Calculated properties

NiCuAu2 (Cmmm) / DFT (r2SCAN) / shear modulus: 43.8 GPa / Young's modulus: 121 GPa / Poisson ratio: 0.38 / density: 15.1 g/cm³ / hydrostatic bulk modulus: 168 GPa / universal anisotropy index: 3.9
Cs2Ag2TiS4 (P42/mcm, tetragonal), at the r2SCAN+rVV10 geometry / G0W0 from r2SCAN / calculated least direct gap: 3.29 eV
In2S3 (P61, hexagonal) / r2SCAN+rVV10 / elastic constant (C11): 46.6 GPa / elastic constant (C12): 23.7 GPa / elastic constant (C13): 18.3 GPa / elastic constant (C33): 43.5 GPa / elastic constant (C44): 17.1 GPa
HfAgIn (Cmcm) / DFT (r2SCAN) / colour CIELAB (L*): 79 / colour CIELAB (a*): 0.00 / colour CIELAB (b*): -1 / colour CIELAB (C*): 1
BaScF5 (C2/c, monoclinic), holes / HSE06 + spin-orbit coupling (remark: The holes are so heavy that they may hop rather than move in bands, which the calculation assumes) / highest power factor over relaxation time (300 K): 8.3 ×10¹⁰ W/(m K² s) / highest power factor over relaxation time (600 K): 9.0 ×10¹⁰ W/(m K² s) / highest power factor over relaxation time (900 K): 9.6 ×10¹⁰ W/(m K² s)
T2-MgAl2C2 (P-3m1) / DFT (PBEsol) / calculated least direct gap: 2.89 eV
crystalline Tc3Nb/a-HfO2, interfacial oxygen 2 nm⁻² / r2SCAN with HSE06 band edges (remark: a learned potential made the glass; doubtful) / hole barrier: 3.676 eV
AgInTeSe (Cc, monoclinic), Ag monovacancy / DD-RSH-CAM / transition level above valence band (0/-1): 0.04 eV / transition level below conduction band (0/-1): 1.17 eV
ScTeI7 (P-1) / r2SCAN+rVV10 / density: 4.91 g/cm³ / energy above competing phases: 1 meV/atom / cohesive energy: 2.59 eV/atom
Li2CdNpF8 (I-4, tetragonal) / r2SCAN+U / energy above hull: 8 meV/atom / density: 5.84 g/cm³
RuAs4 (C2221, orthorhombic) / r2SCAN+D3(BJ) / mean electron mass: 0.40 electron masses
wurtzite BeO (P63mc, hexagonal), complex of a Be monovacancy and a Be monovacancy / PBE0 (remark: v_Be–v_Be(-4) may not be converged; v_Be–v_Be can rearrange into a lower defect) / binding energy (positive if they attract) (v_Be(-2) + v_Be(-2) → v_Be–v_Be(-4)): -2.27 eV
HCdOF (010) (Pmn21, orthorhombic), slab thickness = 11.0 Å / HSE12s / calculated band gap: 4.29 eV
La2PdSi (Amm2) / DFT (r2SCAN) / reflectance (450 nm): 43 % / reflectance (550 nm): 49 % / reflectance (633 nm): 50 % / reflectance (650 nm): 51 %
RbMnTc2O8 (P-3, trigonal) / DFT (r2SCAN) / electrons per atom (filled shells, Rb 4p): 6.0 / band centre from the Fermi level (filled shells, Rb 4p): -11.40 eV / electrons per atom (filled shells, Mn 3d): 5.1 / band centre from the Fermi level (filled shells, Mn 3d): -2.91 eV / electrons per atom (filled shells, Tc 4d): 4.4 / band centre from the Fermi level (filled shells, Tc 4d): -7.26 eV
MnP2S6 (R3, rhombohedral) / r2SCAN+rVV10 / magnetisation: 0.19 T
B2 ZrIr (100), top layer half a layer of Ir, then Zr / DFT (r2SCAN) / tensile surface stress averaged over directions: 1.7 N/m
Y3Ni4 (Immm, orthorhombic) / DFT (r2SCAN) / elastic constant (C11): 117 GPa / elastic constant (C12): 71.2 GPa / elastic constant (C13): 74.3 GPa / elastic constant (C22): 137 GPa / elastic constant (C23): 78.3 GPa / elastic constant (C33): 119 GPa
zinc-blende HgS / r2SCAN+rVV10 / density: 7.54 g/cm³ / energy above competing phases: 42 meV/atom / cohesive energy: 2.11 eV/atom / states at Fermi level: 0.00 per eV per atom [measured: density 7.7 g/cm³ (black, cubic, 298 K), cohesive energy 95 kcal/mol, or 2.06 eV per atom (four-coordinate structure)]
TiMn2Pd8 (C2/m, monoclinic) / DFT (r2SCAN) / states at the Fermi level: 0.45 per eV per atom
K4InNp3S8 (R-3m) / r2SCAN+rVV10 / energy of formation: -1.72 eV per atom
Cd2Zn3S3Se2 (R3m, rhombohedral) / DFT (r2SCAN) (remark: without LO-TO splitting) / top optical phonon: 324 cm⁻¹
V3Mn4Fe (P4/mmm, tetragonal) / DFT (r2SCAN) / mean Bader basin volume (V): 11.5 Å³ / mean Bader basin volume (Mn): 14.1 Å³ / mean Bader basin volume (Fe): 13.6 Å³
Ca4Ce4Al4Ge3SiO24 (R3) / r2SCAN+U / density: 5.79 g/cm³ / energy above competing phases: 64 meV/atom